1. CoPO2Cl3 [P21/c]: r²SCAN+U+rVV10 energy per unit area required to peel a layer from the bulk 10.0 meV Å⁻²
2. NaZn2(SO3)2(OH)·H2O [P-1]: r²SCAN+rVV10 energy per unit area required to peel a layer from the bulk 34.3 meV Å⁻², exfoliation energy per atom 56 meV atom⁻¹, exfoliation energy without layer relaxation 43.2 meV Å⁻², IE (monolayer) 5.74 eV
3. Ti2SbTe2 [R-3m]: r²SCAN+rVV10 energy per unit area required to peel a layer from the bulk 25.2 meV Å⁻², exfoliation energy per atom 64 meV atom⁻¹, density of states D(EF) of the free-standing layer 0.64 per eV per atom, monolayer WF 4.91 eV, vertical distance between the top and bottom atoms of a layer 6.71 Å
4. OsOBr2 [Immm]: r²SCAN+rVV10 energy per unit area required to peel a layer from the bulk 19.1 meV Å⁻², exfoliation energy per atom 67 meV atom⁻¹, IE (monolayer) 5.10 eV, electron affinity EEA of the free-standing monolayer 4.57 eV
5. Nb3Te4S2 [C2/m]: r²SCAN+rVV10 energy per unit area required to peel a layer from the bulk 23.9 meV Å⁻², exfoliation energy per atom 90 meV atom⁻¹, density of states D(EF) of the free-standing layer 0.37 per eV per atom, monolayer WF 5.16 eV, net magnetisation M of the isolated layer 0.50 μB per formula unit
6. MnGeTe4 [P2/m]: r²SCAN+rVV10 energy per unit area required to peel a layer from the bulk 21.0 meV Å⁻², exfoliation energy per atom 91 meV atom⁻¹, exfoliation energy E_exf referenced to a more stable stacking sequence 22.3 meV Å⁻², density of states D(EF) of the free-standing layer 0.38 per eV per atom, monolayer WF 5.06 eV